{"formula": "Li4GeO4", "sg": "Cmcm", "xc": "r2SCAN", "calculated band-gap energy [eV]": 5.04}
{"formula": "(11-20)-oriented SrCa2Zn2Si2 surface", "sg": "R-3m", "case": "4.2 Å film", "xc": "HSE06", "calculated band-gap energy [eV]": 0.00}